Simulation summary

DFT-r2SCAN run on Sc6RhIn3 (P2_1/m, no. 11) finished: average Bader charge of Sc = 1.28 e, average Bader charge of Rh = -2.67 e, average Bader charge of In = -1.67 e